First-principles data

Task: estimate the DFT-r2SCAN result for NaPd₂Te₃ (No. 164).
Answer: total magnetic moment per formula unit 0.00 μB

Q: What does DFT-HSE06 give for PbGa2O4 (Ama2)?
A: The total spin moment per formula unit is 0.00 μB.